Simulation summary

With r²SCAN, we obtain for Al<sub>3</sub>Ta in C2/m, monoclinic a total spin moment of 0.00 μB per formula unit.
With r²SCAN, we obtain for AlO in Pnnm, orthorhombic a total spin moment of 0.00 μB per formula unit.
With r²SCAN, we obtain for Be<sub>3</sub>TiSc<sub>2</sub> in P6<sub>3</sub>/mmc, hexagonal a total spin moment of 0.00 μB per formula unit.
Calculations on Be<sub>3</sub>Co in P4/mmm, tetragonal with r²SCAN yield a total spin moment of 0.00 μB per formula unit.